{"formula": "trigonal Cu₆Ca₃As₃Sb₂P", "sg": "P31m", "xc": "r2SCAN", "unit cell volume [Å³]": 301.9, "number of atoms in the cell": 15}
{"formula": "monoclinic Y₂Na₂B₂TeO₁₀", "sg": "P2₁/c", "xc": "r2SCAN", "unit cell volume [Å³]": 410.0, "number of formula units Z": 2}